Calculated properties

r2SCAN gives TiSiO4 (P2/c) a mean distance d_avg of the 6 nearest atoms from the Ti site of 1.963 Å.